When ScGa₂AlN₄ (space group P-4m2) is calculated with optB88-vdW, the lowest optical phonon at the zone centre (negative if imaginary) is 128.6 cm⁻¹.

We ran r2SCAN on ScPb (space group Cmcm) and found that its lowest optical phonon at the zone centre (negative if imaginary) is 38.74 cm⁻¹.

We ran SevenNet-0 (machine-learned potential) on Sr₂CaBi₂ (space group Cmc2₁) and found that its lowest optical phonon at the zone centre (negative if imaginary) is 35.23 cm⁻¹.

When AgZn₂InO₄ (space group I-42m) (uniaxial [110] strain of -3%) is calculated with r2SCAN, the lowest optical phonon at the zone centre (negative if imaginary) is 46.75 cm⁻¹.

When magnesium pyrovanadate (space group C2/m) is calculated with r2SCAN, the lowest optical phonon at the zone centre (negative if imaginary) is 74.57 cm⁻¹.

When Al₂InP₃ (space group P6₃22) ((10-10) in-plane biaxial strain of -1.2%) is calculated with GFN1-xTB (tight binding), the lowest optical phonon at the zone centre (negative if imaginary) is 76.69 cm⁻¹.

We ran PET-OMAD-S (machine-learned potential) on TaMoRu₃Ag₃ (space group P-6m2) and found that its lowest optical phonon at the zone centre (negative if imaginary) is 35.83 cm⁻¹.

We ran r2SCAN on CsK4H5 (space group C2/m) (-1.5% biaxial strain in the (001) plane, other dimensions held) and found that its lowest optical phonon at the zone centre (negative if imaginary) is 46.41 cm⁻¹, its mean electronic relative permittivity is 2.694 and its long-wavelength refractive index (mean over directions) is 1.641.